Compound	Space group	Functional	Remark	Result
Ga3 Ir2 Sr1	Cmcm	r²SCAN	-	unit cell volume (24 atoms) 450.5 Å³
P1 Sb2 Sc4 Te1	P4/mmm	HSE06	-	unit cell volume 188.4 Å³; number of atoms in the cell 8
TlPbSbBr6	P312	HSE06	-	unit cell volume 359.5 Å³; number of formula units Z 1
ScIrPdB2	I-4m2	r2SCAN+rVV10	-	unit cell volume (10 atoms) 121.5 Å³
ZnGaAl2	P63/mmc	r²SCAN	-	unit cell volume 126.6 Å³; number of formula units Z 2
C7H12Cl2O	P-1	r2SCAN+rVV10	-	unit cell volume 428.1 Å³; number of formula units Z 2
wurtzite mercuric telluride	-	Stillinger-Weber (force field)	-	unit cell volume (Z = 2) 134.8 Å³
hcp lanthanum	-	r²SCAN	-	unit cell volume (2 atoms) 75.97 Å³
Cr3 F10 Na1	Fdd2	PBE+U	-	unit cell volume (112 atoms) 1543 Å³
zinc aluminum telluride	P-42m	PET-OMAD-S (machine-learned potential)	-	unit cell volume (7 atoms) 208.1 Å³
Co1 Mn1 Ni1 Pd1	Pmm2	SevenNet-0 (machine-learned potential)	-	unit cell volume 50.44 Å³; number of formula units Z 1
Mg1 Sn1	P-6m2	r²SCAN	-	unit cell volume 48.13 Å³; number of formula units Z 1
rhombohedral bismuth(III) selenide	-	revPBE+D3	-	unit cell volume (hexagonal axes) 413.6 Å³; number of atoms in the cell 15
Mo2PtCu	Pmm2	PBEsol	-	unit cell volume 56.83 Å³; number of atoms in the cell 4; volume per atom 14.21 Å³
half-Heusler LiInSn	F-43m	PET-MAD-S 1.6 (machine-learned potential)	-	unit cell volume 299.4 Å³; number of formula units Z 4
Co1 Cu2 Ga1 Sc4	R-3m	r²SCAN	-	unit cell volume (hexagonal axes, 24 atoms) 409.9 Å³
Mo2 Si6 Zr1	C222	PBEsol	-	unit cell volume 254.9 Å³; number of formula units Z 2; volume per atom 14.16 Å³
SrAg6O8	Fm-3m	r²SCAN	-	unit cell volume (60 atoms) 1004 Å³
Be5 C1 N2	I-4m2	r²SCAN	-	unit cell volume 109.1 Å³; number of atoms in the cell 16
Ba2 In1 Sm1 Te5	Cmc21	BLYP	-	unit cell volume (Z = 4) 1475 Å³
FeTaO4	F222	HISS	-	unit cell volume 292.6 Å³; number of atoms in the cell 24; volume per atom 12.19 Å³
Co1 Ge2 Ni1 Si2	R-3m	r²SCAN	-	unit cell volume (hexagonal axes, Z = 3) 247.4 Å³; volume per atom 13.74 Å³
Al2 La1 O6 Sc1	I-42m	MACE-MPA-0+D3(BJ) (machine-learned potential)	-	unit cell volume (Z = 2) 204.6 Å³
Cu2 La1 P2	P-3m1	PBEsol	-	unit cell volume 88.98 Å³; number of atoms in the cell 5
TiMnCrO6	P312	r²SCAN	not the ground state	unit cell volume 86.36 Å³; number of atoms in the cell 9; volume per atom 9.596 Å³
Br6 Ir1 Na2	Fm-3m	PBEsol	-	unit cell volume 996.8 Å³; number of formula units Z 4
Cu1 F6 Mo1	R-3	MACE-MPA-0 (machine-learned potential)	-	unit cell volume (hexagonal axes, 24 atoms) 362.0 Å³; volume per atom 15.09 Å³
Ag1 F8 Ni2 Zn1	C2/m	r2SCAN+U	-	unit cell volume 290.4 Å³; number of formula units Z 2
Mo1 Zr2	C2/m	r²SCAN	-	unit cell volume (Z = 2) 121.4 Å³; volume per atom 20.24 Å³
Ag3 In2 Sn3	R-3m	HISS	doubtful: it relaxed to a cell whose proportions differ from the given one's by over 8%	unit cell volume (hexagonal axes) 548.1 Å³; number of formula units Z 3; volume per atom 22.84 Å³
P4 Ti1	C2/m	vdW-DF3-opt1	-	unit cell volume (10 atoms) 167.7 Å³; volume per atom 16.77 Å³
Cu1 O2 Sn1	P4mm	LDA	doubtful: it relaxed to a cell whose proportions differ from the given one's by over 8%	unit cell volume (Z = 1) 54.40 Å³